Within HSE, Va$_\text{Cu}$ in Ag$_3$Cu$_3$P$_2$S$_8$ (P1, no. 1) (site 1a at 0.49 0.86 0.75) is found to have a (-/0) defect level above the top of the valence band of 0.13 eV and a (-/0) defect level below the bottom of the conduction band of 2.20 eV.
La$_2$Ni$_4$ZnGe$_3$ (P4mm, no. 99) was studied in r²SCAN, where its formation enthalpy equals -0.6 eV/atom.
Within HSE, the S$_\text{O}$-K$_\text{i}$ associate in α-quartz silicon dioxide (P3$_2$21, no. 154) (remark: S_O–K_i(+1) is lower with its parts further apart) is found to have a defect magnetic moment μ in the q = +1 state of 0 Bohr magnetons.
Within r2SCAN shifted to the HSE06 gap, BaAu(SeO$_3$)$_2$ (C2/c, no. 15) is found to have a refractive index n (λ → ∞) of 1.94, an ion-clamped dielectric constant of 3.78, a real refractive index (589 nm) of 2.21, a zero-frequency electronic birefringence Δn(0) of 0.392, a Δn(589 nm) of 0.977 and an absorption threshold for vertical transitions at α = 1 μm⁻¹ of 2.36 eV.
Within r2SCAN+rVV10, ordered SnSe$_{0.5}$S$_{1.5}$ (Pm, no. 6) (remark: without LO-TO splitting) is found to have a highest phonon wavenumber at q = 0 (without LO–TO splitting) of 330 cm⁻¹.
LiCoGa5 (P4/mmm) was studied in r²SCAN, where its main component V$_{zz}$ of the EFG tensor at Li equals -0.01 ×10²¹ V/m², its main component V$_{zz}$ of the EFG tensor at Co equals 1.23 ×10²¹ V/m², its asymmetry parameter of the electric field gradient at Co equals 0.00, its Co quadrupolar coupling constant C$_Q$ (absolute value) equals 12.5 MHz and its max. NQR freq. (Co) equals 2.69 MHz.
Cr$_\text{Cd}$ in ordered Hg$_{0.25}$Cd$_{0.75}$S (P$\bar{4}$3m, no. 215) (in the growth that favours it most) was studied in r2SCAN+rVV10 with HSE06 band edges, where its formation energy with the Fermi level at midgap equals 1.29 eV.
Within r2SCAN+U, the (100) surface of TmFeO3 (Pnma) (ending in 2 O over Tm) (remark: 4f moments left out) is found to have a sphere-integrated magnetisation of the outermost iron atoms of 3.77 Bohr magnetons.
Within DFT-LDA, Ca$_3$ZnAg$_2$ (P4/mmm, no. 123) is found to have an electronic DOS in a window of about ±0.2 eV centered on the Fermi energy of 0.761 states/eV per atom.
Within r²SCAN, Y$_4$CuZn (P4/mmm, no. 123) is found to have a modulus of rigidity (G) of 32.4 GPa, a modulus of elasticity of 81.2 GPa, a Poisson ratio (ν) of 0.25, a ρ of 5.23 g cm⁻³, a hydrostatic bulk modulus of 54.6 GPa and a universal anisotropy factor A$_U$ of 0.25.
Cs$_2$MnF$_5$ (P4/mmm, no. 123) was studied in r2SCAN+U, where its mean atoms-in-molecules (AIM) charge on Cs equals 0.93 e, its mean atoms-in-molecules (AIM) charge on Mn equals 2.02 e and its mean atoms-in-molecules (AIM) charge on F equals -0.78 e.
Within r2SCAN with spin–orbit coupling, p-type conduction in Mg$_2$OsH$_6$ (Fm$\bar{3}$m, no. 225) (remark: The holes are so heavy that they may hop rather than move in bands, which the calculation assumes) is found to have a maximum PF/τ at 300 K of 22 ×10¹⁰ W/(m K² s), a maximum PF/τ at 600 K of 34 ×10¹⁰ W/(m K² s) and a maximum PF/τ at 900 K of 38 ×10¹⁰ W/(m K² s).